Calculated properties

DFT (LDA) gives CaRu3B2 [P6/mmm] a cell volume of 75.73 Å³ and a number of formula units Z of 1.
DFT-r2SCAN predicts that Hf$_{2}$Ta$_{4}$Al$_{3}$C$_{3}$ [No. 15] has a volume of the conventional unit cell of 715.2 Å³, a number of formula units Z of 4 and a volume per atom of 14.90 Å³.
PET-OMat-S (machine-learned potential) predicts that As4AlGaN3P3 [P3m1] (remark: doubtful: it relaxed to a cell whose proportions differ from the given one's by over 8%) has a unit cell volume of 498.3 Å³, a number of atoms in the cell of 24 and a volume per atom of 20.76 Å³.
PET-OMAD-S+D3(BJ) (machine-learned potential) gives antifluorite Li$_{2}$O a unit cell volume (Z = 4) of 90.78 Å³.
MS2 gives β-ZrSi a unit-cell volume of 139.9 Å³ and a number of formula units Z of 4.
PET-OMat-S+D3(BJ) (machine-learned potential) predicts that Ga$_{3}$PAs$_{2}$ [No. 25] has a unit cell volume of 263.7 Å³ and a number of atoms in the cell of 12.
DFT-r2SCAN predicts that Mg$_{2}$NCl [No. 166] has a cell volume (hexagonal axes, 36 atoms) of 525.6 Å³.
PET-OMat-S (machine-learned potential) predicts that LuAgSe$_{2}$ [No. 10] has a volume of the conventional unit cell (8 atoms) of 206.6 Å³ and a volume per atom of 25.82 Å³.
DFT-HSE06 predicts that Ag6AsPO8 [R3] (remark: doubtful) has a unit cell volume (hexagonal axes, 48 atoms) of 690.4 Å³ and a volume per atom of 14.38 Å³.
DFT-HSE06 gives CuGeSbTeSe$_{2}$ [No. 160] a volume of the unit cell (hexagonal axes) of 448.7 Å³ and a number of formula units Z of 3.
DFT (LDA) gives monteponite (CdO) a unit cell volume of 99.08 Å³, a number of atoms in the cell of 8 and a volume per atom of 12.38 Å³.
DFT-HSE06 predicts that Ag$_{2}$Ga$_{2}$TeSe$_{3}$ [No. 5] has a unit cell volume of 424.0 Å³ and a number of formula units Z of 2.